First-principles data

We ran DFT-r2SCAN on cubic dititanium carbide and found that its average linear thermal expansion coefficient at 100 K is 1.6 ppm/°C, its average linear thermal expansion coefficient at 200 K is 3.6 ppm/°C, its average linear thermal expansion coefficient at 300 K is 4.6 ppm/°C, its average linear thermal expansion coefficient at 400 K is 5.1 ppm/°C, its average linear thermal expansion coefficient at 500 K is 5.4 ppm/°C and its average linear thermal expansion coefficient at 700 K is 5.7 ppm/°C. We ran r2SCAN shifted to the HSE06 gap on Pm₂O₂(CO₃) in Cmcm, no. 63 and found that its static index of refraction (electronic only) is 1.85, its optical dielectric constant is 3.44, its 589 nm refractive index is 1.88, its Δn(λ → ∞) is 0.088, its Δn(589 nm) is 0.093 and its V-number is 49. When Ti₈SnBi₂ in C2/m, no. 12 is calculated with DFT-r2SCAN, the ρλ product along the least favorable axis is 126 ×10⁻¹⁶ Ω m². When the Se_{Ge} defect in cristobalite-like germanium(IV) selenide in I4̄2d, no. 122 is calculated with r2SCAN+rVV10 with HSE06 band edges, the unpaired electron number in the q = +2 state is 0.00, the unpaired electron number in the q = 0 state is 0.00, the unpaired electron number in the q = -1 state is 1 and the unpaired electron number in the q = -2 state is 0.00. We ran DFT-r2SCAN on V₂AsN in P6₃/mmc, no. 194 and found that its mean imaginary part of the interband dielectric function from 800 to 2500 nm is 38. We ran DFT-r2SCAN on aluminum orthoniobate in Cmmm, no. 65 and found that its lowest q = 0 optical phonon frequency ν_opt (minus sign if imaginary) is -62.05 cm-1. When Y6PdAl in I4/mmm is calculated with DFT-r2SCAN, the largest local spin moment inside an integration sphere is 0.39 Bohr magnetons. When Ga₆NP₂As₃ in P3m1, no. 156 is calculated with PET-OMat-S (machine-learned potential) (remark: without LO-TO splitting), the highest Γ-point phonon frequency is 557 cm-1.